With r2SCAN+rVV10, we obtain for CaSn4Te5 [Cmmm] a unit cell volume (20 atoms) of 639.0 Å³.
With HSE06+D3(BJ), we obtain for TaW2S2Se4 [P3m1] a unit cell volume of 172.9 Å³ and a number of atoms in the cell of 9.
Calculations on AgSnF5 [I-4] with r2SCAN+rVV10 yield a unit cell volume of 216.0 Å³ and a number of atoms in the cell of 14.
With DFT (PBE), we obtain for GeSiN2O [Cm] a unit cell volume (Z = 4) of 264.1 Å³.